DFT results

| Compound | Symmetry | Theory | Remark | Total spin moment per formula unit [μB] |
|---|---|---|---|---|
| I3LiMn | #182 | r²SCAN+U+rVV10 | - | 0.00 |
| FeGa | #221 | r2SCAN | - | 2.24 |
| AlNiPt3 | #63 | r2SCAN | - | 1.2 |
| GaSn3Zr5 | #193 | r2SCAN | - | 0.00 |
| AuO2PSr3 | #67 | r2SCAN | - | 0.00 |
| NaCu3Ru4O12 | Im-3 | r²SCAN+U | - | 6.0 |
| BeSnAsP | I212121 | r2SCAN | - | 0.00 |
| RbCoBr3 | Pm-3m | r²SCAN+U | - | 0.00 |
| CrAlCl6 | R3 | LDA | - | 3.00 |
| stronalsite (Al4Na2O16Si4Sr) | - | r2SCAN | - | 0.00 |
| As6La7Sb3 | #225 | r2SCAN | - | 0.00 |
| Sb2MnFeO6 | R3 | PBE | another spin order may be lower | 1.0 |